With PBEsol, we obtain for BaCoO2 [Cmme] a unit cell volume of 226.4 Å³ and a number of formula units Z of 4.